First-principles data

- WB2O6 (P-3): r2SCAN, of the electrons alone refractive index anisotropy (Δn) 0.444, refractive index (RI) 2.011
- alpha-zirconium nitride iodide (Pmmn): r2SCAN, of the electrons alone, at long wavelengths refractive index anisotropy (Δn) 0.488, refractive index (RI) 2.442
- Si5B2O13 (P1): r2SCAN, of the electrons alone, at long wavelengths refractive index anisotropy (Δn) 0.036, refractive index (RI) 1.501
- NiLi2P2 (Cmcm): r2SCAN, of the electrons alone, at long wavelengths refractive index anisotropy (Δn) 0.963, refractive index (RI) 3.160
- TlC2O2 (C2/m): r2SCAN, of the electrons alone, at long wavelengths refractive index anisotropy (Δn) 0.529, refractive index (RI) 2.078
- TiO(SO4) (Cc): r2SCAN, of the electrons alone, at long wavelengths refractive index anisotropy (Δn) 0.230, refractive index (RI) 1.912
- LiSiF5 (C2/c): r2SCAN, of the electrons alone, at long wavelengths refractive index anisotropy (Δn) 0.022, refractive index (RI) 1.383
- LBO (LiB3O5) (I-42d): r2SCAN, of the electrons alone, at long wavelengths refractive index anisotropy (Δn) 0.039, refractive index (RI) 1.424 [experiment: LiB3O5 (Pna21): refractive index 1.6053 (single crystal, at 1079 nm, biaxial crystal); LiB3O5 (orthorhombic, Pna21): size of the birefringence 0.046 (single crystal, at 532 nm)]